First-principles data

Q: What does r²SCAN+D4 give for 1T'-TaTe₂?
A: The interlayer slip barrier per unit area is 3.17 meV Å⁻² and the interlayer slip barrier (harder-to-shear interface if there are two) is 3.17 meV Å⁻².

Q: What does rev-vdW-DF2 give for 2H-MoS₂ in P6₃/mmc?
A: The interlayer slip barrier per unit area is 2.52 meV Å⁻² and the interlayer slip barrier (harder-to-shear interface if there are two) is 2.52 meV Å⁻².